Formula & Symmetry & Method & Remark & Alloy formation enthalpy from the R-3m parent compounds In3Se and In3S [meV/atom] \\
\hline
ordered In3Se0.75S0.25 & R-3m & r2SCAN+rVV10 & doubtful: it includes the strain energy of another functional's geometry & 1.944 \\